r²SCAN run on monoclinic Zr3CS3 (space group P2_1/m) finished: ΔH_f = -1.65 eV/atom
r²SCAN run on Y2NiIrIn4 (space group Amm2) finished: minimum Ni–In interatomic distance = 2.66 Å, minimum Ir–In interatomic distance = 2.75 Å, minimum Y–Ni interatomic distance = 2.93 Å, minimum Y–Ir interatomic distance = 2.98 Å
r2SCAN and PBEsol+U run on EuIr2P2 (space group P3221) finished: high-frequency dielectric constant = 34.3, ionic part of the relative permittivity = 15.2, real part of the refractive index = 5.86, double refraction = 0.713, reflectivity below the band gap = 0.502, electronic polarisability = 20.0 Å³ per formula unit
r2SCAN+rVV10 with HSE06 band edges run on IrO2(100) (P4_2/mnm)/Y3TaO7(100) (C222_1) (remark: this method failed a lab check: a barrier's change between two metals on one substrate) finished: barrier height Φ_Bn = 2.98 eV, barrier height Φ_Bp = 2.08 eV